Compound & Symmetry & Method & Magnetisation [T] & Spin polarisation at Fermi level [%] \\
\hline
Sc₆AlBi₂ & P6̄2m & r²SCAN & 0.30 & -56 \\